| Formula | Space group | Theory | Result |
|---|---|---|---|
| FeNiP₆ | C2/m, #12 | DFT-r2SCAN | N_3d(EF) of Fe in states/(eV·Fe atom) 0.034; N_3d(EF) of Ni in states/(eV·Ni atom) 0.083; N_3p(EF) of P in states/(eV·P atom) 0.022 |
| MnSn₃ | Cmce, #64 | DFT-r2SCAN | N_3d(EF) of Mn in states/(eV·Mn atom) 0.57; N_5s(EF) of Sn in states/(eV·Sn atom) 0.057; N_5p(EF) of Sn in states/(eV·Sn atom) 0.36 |
| Ba₆In₂OF | Fm-3m, #225 | r2SCAN+rVV10 | N_5d(EF) of Ba in states/(eV·Ba atom) 0.77; N_5s(EF) of In in states/(eV·In atom) 0.018; N_5p(EF) of In in states/(eV·In atom) 1.82; N_2p(EF) of O in states/(eV·O atom) 0.010; N_2p(EF) of F in states/(eV·F atom) 0.003 |
| SrAg4Ge2 | Cmmm | DFT-r2SCAN | N_4d(EF) of Sr in states/(eV·Sr atom) 0.35; N_4d(EF) of Ag in states/(eV·Ag atom) 0.057; N_4s(EF) of Ge in states/(eV·Ge atom) 0.062; N_4p(EF) of Ge in states/(eV·Ge atom) 0.47 |
| Pt₂Cu₃Zn | Cmmm, #65 | DFT-r2SCAN | N_5d(EF) of Pt in states/(eV·Pt atom) 0.29; N_3d(EF) of Cu in states/(eV·Cu atom) 0.14; N_3d(EF) of Zn in states/(eV·Zn atom) 0.005 |
| ScHfIrAu | P4mm, #99 | DFT-r2SCAN | N_3d(EF) of Sc in states/(eV·Sc atom) 0.69; N_5d(EF) of Hf in states/(eV·Hf atom) 0.97; N_5d(EF) of Ir in states/(eV·Ir atom) 0.71; N_5d(EF) of Au in states/(eV·Au atom) 0.12 |
| Ta₃W₂Cr | Cmmm, #65 | DFT-r2SCAN | N_5d(EF) of Ta in states/(eV·Ta atom) 0.47; N_5d(EF) of W in states/(eV·W atom) 0.64; N_3d(EF) of Cr in states/(eV·Cr atom) 1.06 |
| Hf₂MnCu | P4/mmm, #123 | DFT-r2SCAN | N_5d(EF) of Hf in states/(eV·Hf atom) 0.67; N_3d(EF) of Mn in states/(eV·Mn atom) 0.69; N_3d(EF) of Cu in states/(eV·Cu atom) 0.12 |
| IrAuZn2 | Cmmm | DFT-r2SCAN | N_5d(EF) of Ir in states/(eV·Ir atom) 0.36; N_5d(EF) of Au in states/(eV·Au atom) 0.033; N_3d(EF) of Zn in states/(eV·Zn atom) 0.010 |
| V₂CrAl | P4/mmm, #123 | DFT-r2SCAN | N_3d(EF) of V in states/(eV·V atom) 0.66; N_3d(EF) of Cr in states/(eV·Cr atom) 0.23; N_3p(EF) of Al in states/(eV·Al atom) 0.040 |
| Sr₂Ca₂Pd₁₅ | R-3m, #166 | DFT-r2SCAN | N_4d(EF) of Sr in states/(eV·Sr atom) 0.16; N_3d(EF) of Ca in states/(eV·Ca atom) 0.11; N_4d(EF) of Pd in states/(eV·Pd atom) 0.99 |
| Sr2CaGa | I-4 | DFT-r2SCAN | N_4d(EF) of Sr in states/(eV·Sr atom) 0.44; N_3d(EF) of Ca in states/(eV·Ca atom) 0.30; N_4s(EF) of Ga in states/(eV·Ga atom) 0.010; N_4p(EF) of Ga in states/(eV·Ga atom) 0.57 |
| Y₂FeCo | R3m, #160 | r2SCAN+rVV10 | N_4d(EF) of Y in states/(eV·Y atom) 0.44; N_3d(EF) of Fe in states/(eV·Fe atom) 0.33; N_3d(EF) of Co in states/(eV·Co atom) 0.20 |
| Mg₂RuPt₉ | P4/mmm, #123 | DFT-r2SCAN | N_4d(EF) of Ru in states/(eV·Ru atom) 1.03; N_5d(EF) of Pt in states/(eV·Pt atom) 0.75 |
| RhIn8Bi2 | Cm | DFT-r2SCAN | N_4d(EF) of Rh in states/(eV·Rh atom) 0.49; N_5s(EF) of In in states/(eV·In atom) 0.12; N_5p(EF) of In in states/(eV·In atom) 0.30; N_6s(EF) of Bi in states/(eV·Bi atom) 0.048; N_6p(EF) of Bi in states/(eV·Bi atom) 0.49 |
| SrIrIn₆ | Pmma, #51 | DFT-r2SCAN | N_4d(EF) of Sr in states/(eV·Sr atom) 0.23; N_5d(EF) of Ir in states/(eV·Ir atom) 0.25; N_5s(EF) of In in states/(eV·In atom) 0.065; N_5p(EF) of In in states/(eV·In atom) 0.18 |
| CrCoP₂ | Pmc2₁, #26 | DFT-r2SCAN | N_3d(EF) of Cr in states/(eV·Cr atom) 0.65; N_3d(EF) of Co in states/(eV·Co atom) 0.52; N_3p(EF) of P in states/(eV·P atom) 0.094 |
| La₂MgCo₉ | R3m, #160 | DFT-r2SCAN | N_5d(EF) of La in states/(eV·La atom) 0.44; N_4f(EF) of La in states/(eV·La atom) 0.11; N_3d(EF) of Co in states/(eV·Co atom) 0.95 |
| Ac2MgGa7 | P-4m2 | DFT-r2SCAN | N_6d(EF) of Ac in states/(eV·Ac atom) 0.36; N_5f(EF) of Ac in states/(eV·Ac atom) 0.096; N_4s(EF) of Ga in states/(eV·Ga atom) 0.055; N_4p(EF) of Ga in states/(eV·Ga atom) 0.18 |
| Ca₅Si₃ | I4/mcm, #140 | DFT-r2SCAN | N_3d(EF) of Ca in states/(eV·Ca atom) 0.16; N_3p(EF) of Si in states/(eV·Si atom) 0.35 |
| CoPd₃Ge₄ | Pm, #6 | DFT-r2SCAN | N_4d(EF) of Pd in states/(eV·Pd atom) 0.16; N_3d(EF) of Co in states/(eV·Co atom) 0.65; N_4s(EF) of Ge in states/(eV·Ge atom) 0.053; N_4p(EF) of Ge in states/(eV·Ge atom) 0.20 |
| PdZn₂Al | P4/mmm, #123 | DFT-r2SCAN | N_4d(EF) of Pd in states/(eV·Pd atom) 0.11; N_3d(EF) of Zn in states/(eV·Zn atom) 0.007; N_3p(EF) of Al in states/(eV·Al atom) 0.36 |
| CaY₂ScSe₄ | P2/m, #10 | DFT-r2SCAN | N_3d(EF) of Ca in states/(eV·Ca atom) 0.26; N_4d(EF) of Y in states/(eV·Y atom) 0.87; N_3d(EF) of Sc in states/(eV·Sc atom) 1.35; N_4p(EF) of Se in states/(eV·Se atom) 0.066 |
| Zr₂PdCu₃Al₂ | P3m1, #156 | DFT-r2SCAN | N_4d(EF) of Zr in states/(eV·Zr atom) 0.67; N_4d(EF) of Pd in states/(eV·Pd atom) 0.14; N_3d(EF) of Cu in states/(eV·Cu atom) 0.095; N_3p(EF) of Al in states/(eV·Al atom) 0.27 |